Calculated properties

compound	symmetry	functional	result
Ag2CdSnS4	Pmn21	HSE	unit cell volume (Z = 2) 397.5 Å³; volume per atom 24.84 Å³
B1 Sc3 Sn1	Pm-3m	GGA-PBE	unit cell volume 101.1 Å³; number of atoms in the cell 5
Al1 In1 P1 Sb1	P3m1	SevenNet-0 (machine-learned potential)	unit cell volume 113.9 Å³; number of formula units Z 1; volume per atom 28.46 Å³
SrHfIrAl	F-43m	vdW-DF-C09	unit cell volume 300.2 Å³; number of atoms in the cell 16